Within DFT-r2SCAN, VIBr (Pnma) is found to have a conventional cell volume (12 atoms) of 345.8 Å³.
Cs3VO2S2 (Imm2) was studied in DFT-PBEsol, where its cell volume V equals 508.8 Å³ and its number of atoms in the cell equals 16.
Li2CaSn2 (I4/mmm) was studied in DFT-PBE, where its unit-cell volume equals 245.9 Å³ and its number of atoms in the cell equals 10.
ordered Ga0.25Al0.75 (P21/m) was studied in PET-OMat-S (machine-learned potential), where its unit cell volume (8 atoms) equals 135.4 Å³.
Sm2Nb2O7 (R3m) was studied in DFT-r2SCAN, where its conventional cell volume (hexagonal axes, Z = 6) equals 844.8 Å³.
Within vdW-DF2, lawsonite (CaAl2Si2O7(OH)2·H2O) (Cmcm) is found to have a unit cell volume (76 atoms) of 715.9 Å³.
Within DFT-r2SCAN, TiRh2Co (C2/m) (remark: doubtful) is found to have a cell volume V (8 atoms) of 108.2 Å³.
Ga2SiSe (Pna21) was studied in DFT-r2SCAN, where its unit-cell volume (Z = 4) equals 370.6 Å³.